DFT results

- Al(SeO3)F in P3: r2SCAN, static, by perturbation theory static Kurtz–Perry coefficient d_KP 1.12 pm/V, zero-frequency NLO coefficient d for co-polarized fields, maximized over direction 1.86 pm/V
- MgBeSiO4 in I-4: r2SCAN, static, by perturbation theory static Kurtz–Perry coefficient d_KP 0.06 pm/V, maximum co-polarised NLO coefficient d in the static limit 0.09 pm/V
- Li2MoO3(TeO3) in R3: r2SCAN, static, by perturbation theory static Kurtz–Perry coefficient d_KP 8.45 pm/V, zero-frequency NLO coefficient d for co-polarized fields, maximized over direction 12.61 pm/V